Within Ziman's formula (on r2SCAN's electron-phonon coupling, with PBEsol's spin-orbit correction), Bi3Te4 in R-3m is found to have a rise of the phonon-limited resistivity with temperature at 300 K in r2SCAN, with any correction for spin-orbit coupling of 0.338 % per K.
Within Ziman's formula (on r2SCAN's electron-phonon coupling, with PBEsol's spin-orbit correction), Ta3Sb in Pm-3n is found to have a rise of the phonon-limited resistivity with temperature at 300 K in r2SCAN, with any correction for spin-orbit coupling of 0.355 % per K.